Formula  Symmetry  Case  Functional  Result
CoPdF₆  R3̄  at 600 kelvin  r2SCAN+U  lattice thermal conductivity within one 100 nm grain (a) 3.6 W/(m K); lattice thermal conductivity within one 100 nm grain (b) 3.6 W/(m K); lattice thermal conductivity within one 100 nm grain (c) 5.1 W/(m K)
KReO4  I41/a  at 300 K  DFT (r2SCAN)  lattice thermal conductivity within one 100 nm grain (c) 0.87 W/(m K)
BaSi₇N₁₀  Pc  at 600 kelvin  DFT (r2SCAN)  lattice thermal conductivity within one 100 nm grain (a) 3.1 W/(m K); lattice thermal conductivity within one 100 nm grain (b) 3.2 W/(m K); lattice thermal conductivity within one 100 nm grain (c) 4.5 W/(m K)
Ag₂Sc₂ZrS₆  P3̄1m  at 300 kelvin  DFT (r2SCAN)  lattice thermal conductivity within one 100 nm grain (a) 1.1 W/(m K); lattice thermal conductivity within one 100 nm grain (b) 1.1 W/(m K); lattice thermal conductivity within one 100 nm grain (c) 0.50 W/(m K)
Y2FeRuO7  Imma  at 300 K  r2SCAN+U  lattice thermal conductivity within one 100 nm grain (a) 2.3 W/(m K); lattice thermal conductivity within one 100 nm grain (b) 2.2 W/(m K); lattice thermal conductivity within one 100 nm grain (c) 2.1 W/(m K)
NaCrF₄  P2₁/c  at 300 kelvin  r2SCAN+U  lattice thermal conductivity within one 100 nm grain (a) 1.2 W/(m K); lattice thermal conductivity within one 100 nm grain (b) 1.8 W/(m K); lattice thermal conductivity within one 100 nm grain (c) 2.5 W/(m K)
LaTeCl  P4/nmm  at 300 kelvin  r2SCAN+rVV10  lattice thermal conductivity within one 100 nm grain (a) 3.7 W/(m K); lattice thermal conductivity within one 100 nm grain (b) 3.7 W/(m K); lattice thermal conductivity within one 100 nm grain (c) 2.5 W/(m K)